First-principles data

Sc3CuGe3 [C2/m]; r²SCAN+rVV10; mass per unit volume: 5.58 g/cm^3; E_compound − E_competing phases: 32 meV atom⁻¹; atomization energy per atom: 4.94 eV/atom; electronic density of states at the Fermi level N(E_F): 0.46 per eV per atom
CaNi(SO4)2 [C2/m]; r²SCAN+U shifted to the HSE06 gap; refractive index at 589 nm for light polarized at 4° to a: 1.65; n (E ∥ b, λ = 589 nm): 1.66; refractive index at 589 nm for light polarized nearly perpendicular to the ab plane: 1.68
TiGeSi [C2/c], neutral Ge vacancy, Ge-rich; r²SCAN; energy of formation with atoms fixed at their unrelaxed positions: 2.06 eV; ΔM_tot: 0.0 Bohr magnetons
monoclinic TaNb6W3(10-1) slab [P2_1/m, no. 11]; r²SCAN; workfunction: 3.78 eV
tetragonal CaPt3B [P4mm, no. 99]; PBEsol; V/N: 15.4 Å^3/atom
rhombohedral C5N4(11-20) slab [R3c, no. 161]; r²SCAN; surface formation energy: 0.08 J/m^2
monoclinic La7RhPt4 [Cm, no. 8]; r²SCAN; modulus of rigidity: 15.7 GPa; E-modulus: 43.2 GPa; Poisson ratio: 0.38; mass per unit volume: 8.76 g/cm^3; B: 57.4 GPa; universal anisotropic index: 1.6
tetragonal Y3Pd12Sn [P4/mmm, no. 123]; r²SCAN; perceptual lightness L*: 76; a* coordinate in CIELAB color space: 2; CIELAB yellow-blue coordinate b*: -6; chroma C*: 6
α-MnAs; HSE06; theoretical E_gap: 0.00 eV; vs observed: band gap 0 eV (metallic, no gap)
monoclinic TaNbSe2S2 [Pm, no. 6], periodic 2/2 multilayer; r²SCAN+rVV10; electronic density of states near the Fermi level (within about 0.4 eV): 0.481 states/eV per atom
Ti2CTe [R3m]; r²SCAN; interband ε_2 averaged over 800–2500 nm: 35
rhombohedral Ag3Mn3VTe8 [R-3m, no. 166]; HLE17; electronic density of states near the Fermi level (within about 0.4 eV): 0.429 states/eV per atom; spin polarisation near the Fermi level: 67.93 %; highest spin moment of any atom: 4.129 Bohr magnetons
trigonal ZrMnBe2B2 [P-3m1, no. 164]; r²SCAN; net magnetic moment μ: 0.37 μB per atom
triclinic K6CuSi2O8 [P-1, no. 2]; r²SCAN; theoretical E_gap: 1.69 eV
rhombohedral AgNbS2 [R3m, no. 160]; r²SCAN+rVV10; V/N: 18.5 Å^3/atom
Mg2TiTaN4 [P2/m]; r²SCAN; modulus of rigidity: 168 GPa; E-modulus: 402 GPa; Poisson ratio: 0.20; mass per unit volume: 6.85 g/cm^3; B: 223 GPa; universal anisotropic index: 0.21